formula & functional & remark & specific electrical resistance at 300 K (Kubo-Greenwood) [μΩ·cm] \\
\hline
amorphous W50N39Si11 & r²SCAN & a learned potential made the glass & 324 \\